First-principles data

Cu₂ZnSiSeS₃ in #8 was studied in r²SCAN, where its unit cell volume equals 298.2 Å³, its number of formula units Z equals 2 and its volume per atom equals 18.64 Å³.
Within PBEsol, Mg₄NbO₅ in #87 is found to have a unit cell volume (20 atoms) of 196.6 Å³ and a volume per atom of 9.832 Å³.